GaAl₅N₆ (P3m1) was studied in r²SCAN, where its unit-cell volume equals 127.1 Å³ and its number of atoms in the cell equals 12. C₁₆H₁₁ClO (P1) was studied in rVV10, where its cell volume equals 287.2 Å³ and its number of atoms in the cell equals 29. KI (Fm-3m) was studied in HSE06+D3, where its cell volume V equals 329.6 Å³, its number of formula units Z equals 4 and its volume per atom equals 41.20 Å³. Within rev-vdW-DF2, MgTe (R3̄m) is found to have a unit-cell volume (hexagonal axes, Z = 6) of 398.3 Å³ and a volume per atom of 33.19 Å³. Within GGA-PBE, Cs3KAg2Sb2 (Pm) is found to have a unit cell volume (8 atoms) of 335.0 Å³. MgB₂O₄ (Pbcn) was studied in r²SCAN, where its volume of the conventional unit cell (28 atoms) equals 271.9 Å³. Sb₃Te (Cmcm) was studied in rev-vdW-DF2, where its unit cell volume (Z = 4) equals 501.0 Å³. CsIrSe₂ (P3̄m1) was studied in GGA-PBEsol, where its unit cell volume equals 100.3 Å³ and its number of formula units Z equals 1.